Experimental results

ZnCl2 (γ, P42/nmc, 6 atoms per cell) | experimental | conventional cell volume 146.1 Å³, or 24.35 Å³ per atom